Simulation summary

Ba2HHfLuO5 [P4/mmm] by r²SCAN → total magnetic moment per formula unit 0.00 μB
CuNiZn2 [Fm-3m] by r²SCAN → total magnetic moment per formula unit 0.00 μB
CoCu3Pt2 [Cmcm] by HSE (remark: another spin order may be lower) → total magnetic moment per formula unit 2.37 μB
FeLuO6Sr2 [Fm-3m] by HSE (remark: not the ground state) → total magnetic moment per formula unit 3.0 μB